Computed values

hexagonal potassium chromite (KCrO$_2$) (space group P6$_3$/mmc) | r²SCAN+U shifted to the HSE06 gap | refractive index n (λ → ∞) 1.96 | electronic part of the relative permittivity (ε$_{el}$) 3.83 | optical constant n at 589 nm 2.00 | optical anisotropy Δn in the long-wavelength limit 0.120 | birefringence (λ = 589 nm) 0.134 | ν$_d$ 35
SrBiO2I (space group Cmcm) | r²SCAN | maximum phonon frequency 563 1/cm | highest zone-centre LO frequency 563 1/cm | average phonon wavenumber 212 1/cm | first-moment Debye temperature 407 K | largest gap in the vibrational density of states (VDOS) 27 1/cm | zero-point energy 39.4 meV atom⁻¹
monoclinic radium copper iron fluoride RaCuFeF$_7$ (space group C2) | r²SCAN+U | E$_{form}$ -2.90 eV/atom
hexagonal ZrCuZn intermetallic (space group P$\bar{6}$m2) | r²SCAN | free-carrier plasma frequency 4.82 eV | root mean square (RMS) electron velocity on the Fermi surface 4.86 ×10⁵ m/s | electrical resistivity times electron MFP 10.7 ×10⁻¹⁶ Ω m² | ω$_p$,min 3.31 eV | maximum plasma energy ħω_p 6.91 eV | best-axis ρλ 5.55 ×10⁻¹⁶ Ω m²
cubic Ni$_3$B$_7$O$_{13}$I (space group F$\bar{4}$3c) | r²SCAN+U | separation of the two highest valence bands in the VBM spin channel 0.00 eV
rhombohedral platinum bismuth selenide Pt$_2$BiSe$_3$ (space group R$\bar{3}$m), In$_\text{Bi}$, 1-in-4 replacement | r²SCAN+D3(BJ) | a 7.401 Å | c lattice constant 17.17 Å | average distance from the impurity site to the 3 nearest atoms 2.906 Å | ΔV/V (per-atom volumes) -1.077 %
orthorhombic strontium calcium tin nitride Sr$_5$Ca$_2$Sn$_3$N$_2$ (space group Cmmm) | r²SCAN | E$_{form}$ -0.82 eV/atom
Ni2CoGa (space group C2/m) | r²SCAN | (ρλ)_max (worst transport axis) 12.7 ×10⁻¹⁶ Ω m² | spin polarisation of the current 72 %
ScNiSb (110) [F$\bar{4}$3m] with a LaYO$_3$ (001) [Pnma] overlayer | r²SCAN+rVV10 with HSE06 band edges | valence band offset of LaYO$_3$ with respect to ScNiSb -3.04 eV | conduction band offset of LaYO$_3$ with respect to ScNiSb 2.95 eV
orthorhombic Ca$_2$Pd$_2$Cu intermetallic (space group Fdd2) | r²SCAN | mean Bader atomic volume of calcium 14.5 Å³ | mean Bader atomic volume of palladium 26.7 Å³ | mean Bader atomic volume of copper 20.8 Å³
monoclinic magnesium zinc mercury oxide Mg$_3$ZnHg$_2$O$_6$ (space group Pm) | r²SCAN | maximum zone-centre vibrational frequency of the computational cell 699.3 1/cm | alloy formation enthalpy from the R$\bar{3}$m parent compounds Zn$_2$HgO$_3$ and Mg$_2$HgO$_3$ -1.057 meV atom⁻¹
monoclinic WMoSiGe$_3$ (space group Cm), +1% strain applied along the [100] axis | MACE-MPA-0 (machine-learned potential) | lowest q = 0 optical phonon frequency ν$_{opt}$ (minus sign if imaginary) 121.1 1/cm
M-type LuTaO4 (space group C2/c), (11-1) surface, ending in O over Lu | r²SCAN | shift of the outer O atoms toward the vacuum, relative to the slab midplane -0.05 Å
rhombohedral sodium bismuth manganese selenide Na$_4$Bi$_3$MnSe$_8$ (space group R$\bar{3}$m) | r²SCAN+rVV10 | Mn-projected spin moment magnitude from a calculation with spin-orbit coupling 4.12 μ_B | total m$_s$ (with SOC) 4.01 μB per formula unit
cubic copper cobalt phosphide CuCoP (space group F$\bar{4}$3m) | HSE06 | lowest q = 0 optical phonon frequency ν$_{opt}$ (minus sign if imaginary) 218.5 1/cm
CsNaTiO3 (space group Cmcm), interstitial H, in the growth that favours it most | r²SCAN with HSE06 band edges | formation energy with the Fermi level at midgap 1.00 eV
ZnCoPu2O8 (space group Cmmm) | HSE06 | computed direct band gap 1.99 eV
monoclinic tetraarsenic pentasulfide (As$_4$S$_5$) (space group P2$_1$/m), (10$\bar{1}$) face | r²SCAN+rVV10 | surface IP 6.19 eV
tetragonal sodium zinc vanadium oxide Na$_2$ZnV$_2$O$_7$ (space group P$\bar{4}$2$_1$m) | r²SCAN | m*$_{DOS}$ (electrons) 22 mₑ | 300 K effective density of conduction-band states N$_C$ 2.5e+21 cm^-3 | energy separation to the next conduction band 0.00 eV | hole mass 4.9 mₑ | valence band DOS mass 5.1 mₑ | valence band effective density of states N$_v$ at room temperature 2.9e+20 cm^-3
hexagonal Mg$_6$ZnAl$_2$ intermetallic (space group P$\bar{6}$2m) | r²SCAN | free-carrier plasma frequency 6.60 eV | root mean square (RMS) electron velocity on the Fermi surface 8.81 ×10⁵ m/s | electrical resistivity times electron MFP 10.6 ×10⁻¹⁶ Ω m² | ω$_p$,min 5.97 eV | maximum plasma energy ħω_p 7.72 eV | best-axis ρλ 8.30 ×10⁻¹⁶ Ω m²
Cs4CuTa3F22 (space group P-1) | HSE06 | computed band-gap energy 4.29 eV
tetragonal silver magnesium aluminum selenide AgMg$_2$AlSe$_4$ (space group I$\bar{4}$2m) | r²SCAN+rVV10 | Ag RMS displacement per axis at 0 K 0.055 Å | Mg RMS displacement per axis at 0 K 0.061 Å | Al RMS displacement per axis at 0 K 0.053 Å | Se RMS displacement per axis at 0 K 0.046 Å
UAlGe2 (space group P4/mmm, tetragonal) | revTPSS | E$_{form}$ -0.39 eV/atom
langasite-type Ba$_3$Fe$_3$NbSi$_2$O$_{14}$, T = 300 K | r²SCAN+U | a-axis lattice thermal conductivity of a single 100 nm grain 1.4 W m-1 K-1 | κ$_L$ along b in a single 100 nm grain 1.4 W m-1 K-1 | single-grain lattice thermal conductivity κ$_l$ (c axis, 100 nm grain) 2.2 W m-1 K-1
monoclinic indium aluminum telluride InAlTe$_2$ (space group Cm) | LDA | E$_{form}$ -0.31 eV/atom
orthorhombic sodium copper arsenide Na$_2$CuAs (space group Cmcm), holes in the valence band | HSE06+SOC | 900 K Seebeck coefficient when doped to 1e+18 carriers per cubic centimeter 655 μV/K | 900 K Seebeck coefficient when doped to 1e+19 carriers per cubic centimeter 461 μV/K | 900 K Seebeck coefficient when doped to 1e+20 carriers per cubic centimeter 277 μV/K | 900 K Seebeck coefficient when doped to 1e+21 carriers per cubic centimeter 134 μV/K
cubic Ni$_7$Pt intermetallic (space group Fm$\bar{3}$m) | r²SCAN | density ρ 11.15 g/cc | formation energy with respect to competing phases 10 meV atom⁻¹ | atomisation energy per atom 4.82 eV/atom | electronic density of states at the Fermi level N(E$_F$) 1.11 per eV per atom
tetragonal Cs$_2$Rb$_2$OAt$_2$ (space group I4/mmm), (100) face, 5.7 Å thick layer | HSE06 | surface electron affinity 1.52 eV
NbZn2Mg (space group P4/mmm) | optB86b-vdW | E$_{form}$ -0.07 eV/atom
In2SnI4 (space group C2/m), at 0.5 GPa | PBEsol | lowest q = 0 optical phonon frequency ν$_{opt}$ (minus sign if imaginary) 30.76 1/cm
rhombohedral SrMg$_4$ZnIn$_2$ intermetallic (space group R$\bar{3}$m) | r²SCAN | DOS at E$_F$ 0.30 per eV per atom
rhombohedral Ca$_4$Pt$_3$Ag intermetallic (space group R$\bar{3}$m) | r²SCAN | ⟨ε$_2$^inter⟩ (800–2500 nm) 29